Within DFT (PBE), LaAl2Ge2 (space group P-3m1) is found to have a cell volume (Z = 1) of 114.0 Å³.

Au3PdSn4 (space group P2/m) was studied in DFT (PBE), where its cell volume equals 183.8 Å³, its number of atoms in the cell equals 8 and its volume per atom equals 22.97 Å³.

Within r2SCAN meta-GGA, LiAg3 (space group P63/mmc) is found to have a cell volume (Z = 2) of 132.5 Å³ and a volume per atom of 16.56 Å³.

Mg2Sn2AsP3 (space group C2) was studied in r2SCAN+rVV10, where its cell volume equals 406.4 Å³ and its number of formula units Z equals 2.